formula  method  remark  result
P-3m1 La2O3(0001) on P63/m Si3N4(0001)  r2SCAN+rVV10  -  work of separation 3.20 J/m²; shortest distance across 1.68 Å; interface dipole -2.21 eV
CuAl2(101) on a hexagonal Si3N4(10-10) substrate  r2SCAN+rVV10  this method failed a lab check: work of separation  work of separation 2.40 J/m²
Sb2Te(0001) on a SrSn(010) substrate  r2SCAN+rVV10  -  work of separation 0.87 J/m²; shortest distance across 3.19 Å; contact potential 2.70 eV
BaF2(110) on a MgB7(011) substrate  r2SCAN+rVV10  -  work of separation 0.935 J/m²; shortest distance across 1.90 Å; interface dipole -1.83 eV